{"formula": "Ag2MgSiTe4", "sg": "I-42m", "case": "temperature: 300", "xc": "PBEsol", "phonon contribution to the thermal conductivity along c at 300 K (Peierls–Boltzmann equation, GGA-PBEsol) [W/m·K]": 0.85}
{"formula": "Ca2GeO4", "sg": "Imma", "case": "temperature: 300", "xc": "PBEsol", "phonon contribution to the thermal conductivity along c at 300 K (Peierls–Boltzmann equation, GGA-PBEsol) [W/m·K]": 6.08, "measured": "Ca2GeO4 (cunyite, Pnma): thermal conductivity 0.03 W/(cm K), or 3 W/(m K) (298 K, Cr4+-doped laser crystal)"}